## a-Al2O3, C_i, ⟨…⟩ over sites
HSE06 results
remark: this method failed its lab check; a learned potential made the glass
(2+/3+) triple donor level above the valence band: 0.48 eV
(2+/3+) triple donor level below the conduction band: 4.99 eV
(1+/2+) double donor level above the valence band: 3.60 eV
(1+/2+) double donor level below the conduction band: 1.86 eV
(0/1+) donor level above the valence band: 3.06 eV
(0/1+) donor level below the conduction band: 2.40 eV

## NiCdBaF6 (P-31c)
r2SCAN+U results
E_hull: 51 meV per atom
mass density: 4.68 g cm⁻³

## Pd3MgLa2Sb4 (P-4m2)
r2SCAN results
average interband ε₂ between 800 and 2500 nm: 18

## AuGdBaSe3(010) slab (Cmcm), outermost layer half a layer of Ba, subsurface 2 Se
r2SCAN+rVV10 results
filled surface-state level above E_v: 0.17 eV
energy of the lowest unoccupied surface state below the CBM: 0.19 eV
isotropic surface stress f (tensile positive): -0.3 N/m

## RbAgYF5 (C2/c)
r2SCAN results
electric field gradient V_zz at Y: 5.08 ×10²¹ V/m²
Y quadrupolar asymmetry parameter η_Q: 0.60

## GaCo2Nb2Sb (I-42d), p-type carriers
HSE06 with spin–orbit coupling results
highest power factor normalised by the relaxation time at 300 K with a Seebeck coefficient of magnitude no less than 100 microvolts per K: 7.5 ×10¹⁰ W/(m K² s)

## Pt2ZnMgO6 (R3)
WC results
calculated lowest direct band-gap energy E_dir: 1.112 eV

## Ba3TeO6 (R-3), temperature: 300 K
r2SCAN results
κ_lat: 2.8 W/(m K)
lattice thermal conductivity κ_l in the absence of isotopic disorder: 2.8 W/(m K)
lattice thermal conductivity at a crystallite size of 100 nm: 1.9 W/(m K)
phonon thermal diffusivity D_ph: 1.5 mm²/s
isochoric heat capacity per unit volume: 1.83 MJ/(m³ K)
specific-heat-weighted anharmonic phonon linewidth in percent of frequency: 2.2

## Ni4PtRuSi6 (Pmm2)
PBEsol results
compression modulus: 202 GPa

## Sn3SrSb4 (Pnma)
r2SCAN+rVV10 results
stiffness matrix element C44: 21.7 GPa
stiffness matrix element C55: 23.6 GPa
stiffness matrix element C66: 28.3 GPa

## Ca4P2O (001) on a SnO2 (100) substrate
r2SCAN+rVV10 with HSE06 band edges results
VBM of the film relative to the substrate: 3.25 eV
CBM of the film relative to the substrate: 2.43 eV

## Au3Rb2 (Immm)
r2SCAN results
volume-normalized absorption cross section of a small nanosphere in water (400–700 nm): 23 μm²/μm³
volume-normalized absorption cross section of a small nanosphere in water (700–1350 nm): 8.7 μm²/μm³

## ordered Zr0.5Ti1.5B (P-1)
PET-OMat-S (machine-learned potential) results
atomic volume: 14.0 Å^3/atom

## YTeS (Immm)
r2SCAN+rVV10 results
ħω_p (intraband, unscreened): 4.34 eV
minimum unscreened plasma energy over polarizations: 0.22 eV
lowest plasmon frequency: 2.63 eV
interband transition threshold: 0.94 eV
transparency bandwidth above the plasmon resonance: 0.00 eV
opaque-surface solar absorptance α_sol: 59 %

## Al3Ta (P4/mmm)
PET-OMAD-S (machine-learned potential) results
compression modulus: 107 GPa

## orthorhombic YLaO3
r2SCAN results
compression modulus: 144 GPa

## ordered Hg0.125Cd0.875Te (F-43m)
r2SCAN+rVV10 results
specific heat capacity at 300 K: 0.195 J/(g K)

## PaInBa2O6 (Fm-3m)
r2SCAN results
remark: has imaginary modes; without LO-TO splitting
top zone-centre optical mode: 768 cm-1

## BaGe4O9 (P321), Vac_O, Wyckoff position 6g (0.25, 0.51, 0.33)
HSE06 results
remark: further charges may be stable
(0/2+) transition level above the valence band: 2.93 eV
(0/2+) transition level below the conduction band: 2.27 eV

## IrFeBr6 (P-31c)
r2SCAN+U+rVV10 results
asymptotic Curie temperature: -46 K

## TaCaNa5P4 (Cc)
r2SCAN results
Ta–P nearest-neighbor distance: 2.37 angstrom
Na–P nearest-neighbor distance: 2.84 angstrom
Ca–P nearest-neighbor distance: 2.90 angstrom

## Cd2Si2AsP3 (C2)
r2SCANh results
calculated bandgap energy: 1.99 eV

## SrC2O2N2 (R3c)
r2SCAN results
mean Sr Bader volume: 17.8 Å3
mean C Bader volume: 4.0 Å3
mean O Bader volume: 15.9 Å3
mean N Bader volume: 14.1 Å3

## Ta2TiRa3O9 (P-1)
HSE06 results
largest absolute integrated magnetization in any Ti atomic sphere: 1.21 Bohr magnetons